DFT-r2SCAN gives Sn2Si in C2/c a total spin moment of 0.00 μB per formula unit.

DFT-r2SCAN gives Ba2AgReO6 in Fm-3m a total spin moment of 0.00 μB per formula unit.

r2SCANh gives CaAl2O4 in P21 a total spin moment of 0.00 μB per formula unit.

r2SCAN+rVV10 predicts that rhombohedral LAO has a total spin moment of 0.00 μB per formula unit.

MS2 gives ZrCrN2 in P4/mmm (remark: another spin order may be lower) a total spin moment of 2.62 μB per formula unit.

optB88-vdW predicts that gadolinium iron borate in R32 (remark: in its own antiferromagnetic order) has a total spin moment of 0.00 μB per formula unit.

DFT-r2SCAN gives NaBaAgZn in R3m a total spin moment of 0.00 μB per formula unit.

DFT-r2SCAN predicts that Sr2Ag5Zn5 in Pmmm has a total spin moment of 0.00 μB per formula unit.

DFT-r2SCAN gives Ca3VN3 in Cmcm a total spin moment of 0.00 μB per formula unit.

WC predicts that IrNiCu in P3m1 (remark: another spin order may be lower) has a total spin moment of 0.65 μB per formula unit.

DFT-r2SCAN gives CrPt5 in P4/mmm (remark: another spin order may be lower) a total spin moment of 2.36 μB per formula unit.

DFT-r2SCAN gives Zn2H2O in I-4m2 a total spin moment of 0.00 μB per formula unit.

DFT-r2SCAN predicts that NaLiV4O8 in P-1 (remark: another spin order may be lower) has a total spin moment of 6.01 μB per formula unit.

DFT-r2SCAN gives CaPt(CN)2 in Imma a total spin moment of 0.00 μB per formula unit.

DFT-r2SCAN gives SrCaSn2 in Pmma a total spin moment of 0.00 μB per formula unit.

v2-sregTM gives Cr2Ni5Pt in I4/mmm (remark: doubtful; another spin order may be lower) a total spin moment of 4.42 μB per formula unit.

DFT-HSE06 gives K2Ge2O3 in R-3m a total spin moment of 0.00 μB per formula unit.

DFT-r2SCAN gives FeCoPt5 in R3m (remark: another spin order may be lower) a total spin moment of 6.78 μB per formula unit.

HSE06+D3 predicts that GeSiSe3 in P21/c has a total spin moment of 0.00 μB per formula unit.

DFT-r2SCAN gives La2ReO5 in I4/m a total spin moment of 0.00 μB per formula unit.

DFT-PBEsol predicts that TaMn3Ge2C2 in P3m1 (remark: another spin order may be lower) has a total spin moment of 4.66 μB per formula unit.

r2SCAN+rVV10 gives Hg2BO3 in C2/m a total spin moment of 0.00 μB per formula unit.

DFT-r2SCAN predicts that FeTh2N3 in Immm has a total spin moment of 0.00 μB per formula unit.

DFT-HSE06 gives CaMn2NP in Cmcm (remark: other calculations of this phase find no net moment) a total spin moment of 5.53 μB per formula unit.